{"compound": "tetragonal YNbO4", "space_group": "#88", "system": "tungsten-on-niobium substitution", "method": "r²SCAN with HSE06 band edges", "unpaired electron count at charge +1": 0.00, "unpaired electron count at charge 0": 1}